Formula; Space group; Theory; Remark; Result
Ba3Ga4O9; No. 2; r2SCAN; -; total magnetization 0.00 μB per formula unit
LiVCl4; No. 109; PBEsol; another spin order may be lower; magnetic moment 2.00 μB per formula unit
PbCoF4; No. 88; r²SCAN+U; -; net magnetic moment 0.00 μB/formula unit
CaAl2Se4; No. 97; r2SCAN; -; magnetic moment per formula unit 0.00 μB
GdCo5; No. 191; PBEsol; not the ground state; net moment per formula unit 13.87 μB
Co3Ag3Sn2; No. 25; PBE; another spin order may be lower; total spin moment per formula unit 4.17 μB
C16H14Ag2CuN6; No. 15; r²SCAN+rVV10; -; magnetic moment 1.00 μB per formula unit
NiGaAlO4; Imma; r²SCAN+U; -; net magnetic moment 0.00 μB/formula unit
TaRh2; No. 62; r2SCAN; -; net magnetic moment 0.00 μB per formula unit
In3TiCl2F4; P4/mmm; r²SCAN+U; -; magnetic moment 0.00 μB/formula unit
CaSiAs2; I-42d; HSEsol; -; total magnetization 0.00 μB per formula unit
In5Cr3O12; I213; HSE06; -; magnetic moment 9.0 μB per formula unit
YbSn3; No. 221; r2SCAN; -; net magnetic moment 0.00 μB per formula unit
Tl3Pa2PuTe6; No. 12; r²SCAN+rVV10; -; net magnetic moment 0.00 μB per formula unit
lithium metaaluminate (LiAlO2); No. 160; PBE; -; total magnetic moment 0.00 μB/formula unit
Ni5CuZn3; No. 107; r2SCAN; the magnetic order is undecided; total spin moment 0.4 μB/formula unit